First-principles data

We ran DFT-r2SCAN on HfIrCuSn (F-43m) and found that its volume of the unit cell is 266.6 Å³ and its number of atoms in the cell is 16.

We ran DFT-r2SCAN on Cs4Hg2AsSb (Amm2, #38) and found that its volume of the unit cell is 738.2 Å³, its number of formula units Z is 2 and its volume per atom is 46.13 Å³.

When CaMg3Si4O12 (C2, #5) is calculated with DFT-r2SCAN, the volume of the unit cell (40 atoms) is 433.2 Å³.

We ran optB86b-vdW on half-Heusler VCoGe and found that its volume of the unit cell (Z = 4) is 165.7 Å³.

We ran r2SCAN+rVV10 on Ti6FeGa2 (P-62m, #189) and found that its volume of the unit cell is 141.0 Å³ and its number of formula units Z is 1.

We ran DFT-PBEsol on strontium tungstate (P2/c, #13) and found that its volume of the unit cell is 164.9 Å³, its number of formula units Z is 2 and its volume per atom is 13.75 Å³.

We ran r2SCAN+D4 on bismuth selenide (C2/m, #12) and found that its volume of the unit cell is 584.6 Å³ and its number of formula units Z is 4.

When LaRu2Ga2 (I4/mmm, #139) is calculated with PET-OMAD-S (machine-learned potential) (remark: doubtful: it relaxed to a cell whose proportions differ from the given one's by over 8%), the volume of the unit cell is 183.1 Å³ and the number of formula units Z is 2.

We ran DFT-r2SCAN on Ta3W5 (Im-3m, #229) and found that its volume of the unit cell (16 atoms) is 264.3 Å³ and its volume per atom is 16.52 Å³.

We ran PET-MAD-S 1.6 (machine-learned potential) on In2SbAs (P-6m2) and found that its volume of the unit cell is 309.1 Å³ and its number of formula units Z is 3.

When Sr7Mg16GaO24 (Fmm2) is calculated with DFT-r2SCAN, the volume of the unit cell (Z = 4) is 2344 Å³.

We ran DFT-PBEsol on Ag3AlGa2S6 (P31m, #157) and found that its volume of the unit cell (Z = 1) is 218.4 Å³ and its volume per atom is 18.20 Å³.

When Ga2Al3P2As3 (Imm2) is calculated with PET-OMAD-S+D3(BJ) (machine-learned potential), the volume of the unit cell (20 atoms) is 423.4 Å³.

When BaLuCuS3 (Cmcm, #63) is calculated with DFT-PBEsol, the volume of the unit cell (Z = 4) is 516.0 Å³ and the volume per atom is 21.50 Å³.

When Sr4Bi2O (I4mm, #107) is calculated with r2SCAN+rVV10, the volume of the unit cell is 438.1 Å³ and the number of formula units Z is 2.

When Li3SbSe3 (R-3, #148) is calculated with DFT-PBEsol, the volume of the unit cell (hexagonal axes, Z = 6) is 932.7 Å³.

We ran PET-MAD-S 1.6 (machine-learned potential) on NaSr2AsI2 (P-6m2, #187) and found that its volume of the unit cell (Z = 1) is 213.2 Å³.

We ran r2SCAN+rVV10 on Pt3Bi4Te2 (P31m, #157) and found that its volume of the unit cell is 236.5 Å³, its number of formula units Z is 1 and its volume per atom is 26.28 Å³.

We ran DFT-HSE06 on CaScCu2Sn2 (P-3m1, #164) and found that its volume of the unit cell (6 atoms) is 128.7 Å³.

When MgHg3S3Te (Pmn21) is calculated with DFT-PBEsol, the volume of the unit cell is 427.6 Å³ and the number of formula units Z is 2.

When RbPS3 (R3m) is calculated with r2SCAN+rVV10, the volume of the unit cell (hexagonal axes, 15 atoms) is 429.1 Å³.

When CoFeF6 (P4/mmm) is calculated with r2SCAN+U, the volume of the unit cell is 112.1 Å³, the number of atoms in the cell is 8 and the volume per atom is 14.01 Å³.

When LiIO3 (Pnma) is calculated with DFT-HSE06, the volume of the unit cell is 246.2 Å³ and the number of atoms in the cell is 20.

We ran LAK on KScZr2O6 (Amm2, #38) and found that its volume of the unit cell is 288.7 Å³ and its number of atoms in the cell is 20.